Simulation summary

Within DFT (r2SCAN), FeCoGe4 [Cmmm] is found to have a spontaneous magnetization of 0.12 T and a spin polarisation P(EF) of 98 %.
AuAsO4 [C2/c] was studied in DFT (r2SCAN), where its O 2p orbital occupancy per atom equals 4.9 and its oxygen 2p band centre (filled states only, valence band top at zero) equals -3.03 eV.
1L PbI2 on a Sn(101) electrode was studied in r2SCAN+rVV10 with HSE06 band edges (remark: this method failed a lab check: a barrier's change between two contacts, against spectra), where its hole injection barrier equals 2.675 eV.
V3B3C [Cmcm, No. 63] was studied in DFT (r2SCAN), where its unscreened plasma energy of the conduction electrons equals 3.63 eV, its lowest unscreened intraband plasma energy over electric-field directions equals 2.20 eV, its plasmonic quality factor −ε1/ε2 at 633 nm equals 0.00, its solar absorptance at zero transmittance equals 41 %, its visible light transmittance of a 10 nm film equals 20 % and its hyperbolic window width equals 0.00 eV.
Within DFT (r2SCAN), TlLaCu2F8 [I422, No. 97] is found to have a net magnetic moment μ of 0.17 Bohr magnetons per atom.
Within r2SCAN+rVV10, Ba3BiN [Pm-3m, No. 221] is found to have a B0 of 41 GPa.
CsCuFeF6 [P-1, No. 2] was studied in r2SCAN+U, where its distance to the convex hull equals 0.0 meV per atom and its density equals 4.32 g/cm3.
AgSiF6 [P-1] was studied in DFT (r2SCAN), where its spontaneous magnetization equals 0.12 T.
Mg incorporated on the Al sublattice (MgAl) in InAl7N8 [Cm, No. 8] (2a position, fractional coordinates 0.09, 0, 0.67, equilibrated with the crystal's decomposition phases) was studied in r2SCAN with HSE06 band edges (remark: further charges may be stable), where its formation energy for EF in the middle of the band gap equals 0.23 eV.
Sc2InO [Cmcm, No. 63] was studied in DFT (r2SCAN), where its r2SCAN BTE mean free path Λ50 at 50% thermal conductivity accumulation at 300 K equals 25.5 nm, its fractional four-phonon contribution to the inverse lifetime of heat-carrying phonons at 300 K from Boltzmann transport theory at the r2SCAN level equals 11.1 % and its r2SCAN gain in phonon thermal conductivity at 300 K with all elements monoisotopic equals 0.14 %.
potassium tetratungstate [P-3, No. 147] was studied in r2SCAN+rVV10, where its volume equals 14.3 Å³ per atom.
Hf3TiPd2 [P4mm, No. 99] was studied in DFT (r2SCAN) (remark: metallic, and in good metals electrons carry most of the heat), where its Wiedemann–Franz electronic thermal conductivity at 300 K equals 34 W/(m K), its B/G equals 2.52, its longitudinal elastic wave velocity (vl) equals 4.31 km s⁻¹, its transverse speed of sound equals 2.20 km s⁻¹, its average speed of sound equals 2.46 km s⁻¹, its Debye temperature θD equals 277 K and its minimum lattice contribution to the thermal conductivity equals 0.69 W/(m K).